Calculated properties

* monoclinic rubidium lanthanum neptunium sulfide Rb2LaNpS4 (P2/m): r2SCAN+rVV10 atomic volume 29.5 Å3/atom
* YCuOS (P4/nmm), holes: HSE06 with spin–orbit coupling S (600 K, doping 1e+18 cm⁻³) 697 uV/K, S (600 K, doping 1e+19 cm⁻³) 498 uV/K, S (600 K, doping 1e+20 cm⁻³) 303 uV/K, S (600 K, doping 1e+21 cm⁻³) 127 uV/K
* tetragonal copper cadmium aluminum sulfide CuCd2AlS4 (I-4): the study of doping limits (r2SCAN, against HSE06's band edges) E_pin(p-type) − E_VBM 0.46 eV, EC − EF at the n-type doping limit 0.328 eV
* cubic praseodymium iridium oxide Pr2Ir2O7 (Fd-3m): r2SCAN shortest Ir–O distance 2.03 Å, shortest Pr–O distance 2.26 Å
* orthorhombic Sc8IrAl2 intermetallic (Immm): r2SCAN ρλ figure of merit along the worst transport axis 41.8 ×10⁻¹⁶ Ω m², transport spin polarization 13 %
* Y3VO6 (R-3), at 600 K: r2SCAN+U κL 2.6 W/mK, κ_lat without phonon-isotope scattering 2.6 W/mK, κph with boundary scattering for 100 nm grains 2.3 W/mK, lattice thermal diffusivity αL 0.91 mm²/s, heat capacity at constant volume (Cv) 2.87 MJ/(m³ K), anharmonic linewidth/frequency (heat-capacity-weighted, %) 6.1
* monoclinic Cu2Se2SiTe2Zn (C2), Fe dopant on a Si site (Fe_Si): r2SCAN, against HSE06's band edges energy of the defect's acceptor level (E_VBM = 0) 0.14 eV, deepest defect transition level, from the nearer of the VBM and CBM 0.14 eV
* monoclinic C6Ge5Si3 (Cm), (001)-plane biaxial strain: +2%: r2SCAN (remark: doubtful: two programs disagree under PBEsol) energy difference ΔE with respect to the unstrained lattice 9.143 meV/atom
* tetragonal Sc2Rh4InAl intermetallic (P4/mmm): r2SCAN shortest Rh–Al distance 2.68 Å, shortest Sc–Rh distance 2.68 Å, shortest Rh–In distance 2.77 Å
* triclinic PS4Sr (P-1), 300 K: r2SCAN+rVV10 κL along a 0.82 W/mK, lattice thermal conductivity along the b axis 0.87 W/mK, κL,c 1.1 W/mK
* tetragonal Zr2TiCu intermetallic (P4/mmm): PBEsol elastic stiffness constant C13 102.4 GPa, elastic stiffness constant C33 151.4 GPa, elastic stiffness constant C44 66.82 GPa, Poisson's ratio from the Hill-averaged bulk and shear moduli 0.326, aggregate compressional wave velocity VP 5.154 km/s, transverse wave speed cT in a polycrystalline solid 2.618 km/s
* trigonal silver manganese chromium chloride AgMnCrCl6 (P-31c): r2SCAN+U principal EFG component Vzz at the Ag site -1.43 ×10²¹ V/m², asymmetry parameter of the electric field gradient at Ag 0.00, principal EFG component Vzz at the Mn site 0.96 ×10²¹ V/m², asymmetry parameter of the electric field gradient at Mn 0.00, size of the Mn NMR quadrupolar coupling CQ 7.67 MHz, Mn NQR frequency ν_NQR (highest line) 2.30 MHz